DFT results

Ca4ZnCdAs4 in Cm was studied in GGA-PBEsol, where its calculated direct gap E_g,dir equals 0.890 eV.

Within GGA-PBEsol, NiC2O4 in P21/c is found to have a calculated direct gap E_g,dir of 0.849 eV.

Within HSE, Ga4P2BiSb in P-4m2 is found to have a calculated direct gap E_g,dir of 0.340 eV and a directionally averaged hole effective mass (harmonic mean) of 0.075 m_0.

Within B3PW91, RbSbSeTe in R3m is found to have a calculated direct gap E_g,dir of 2.247 eV.

Ag5ScF8 in C2/m was studied in HSE, where its calculated direct gap E_g,dir equals 2.624 eV.

Within r²SCANh, FrTl2NbS4 in I-42m (+1.6% uniaxial strain along [110], other dimensions held) is found to have a calculated direct gap E_g,dir of 3.467 eV.

ScS2 in C2/m was studied in revTPSS, where its calculated direct gap E_g,dir equals 1.785 eV.

Within r²SCAN, Ga3AlP4 in Amm2 is found to have a calculated direct gap E_g,dir of 1.919 eV.

AgGaO2 in Pna21 was studied in B1WC, where its calculated direct gap E_g,dir equals 1.654 eV and its median optical excitation energy equals 8.470 eV. Measurements on AgGaO2 (Pna21) find a band gap of 2.18 eV (β, cristobalite structure).

Within HSE, Al4PAs2Sb in R3m is found to have a calculated direct gap E_g,dir of 1.380 eV.

Sr2AlO3H in I4mm (+3% biaxial strain in the (110) plane, other dimensions held) was studied in r²SCAN+rVV10, where its calculated direct gap E_g,dir equals 4.683 eV.

Within optB88-vdW, PbFCl-type BaFCl is found to have a calculated direct gap E_g,dir of 5.844 eV.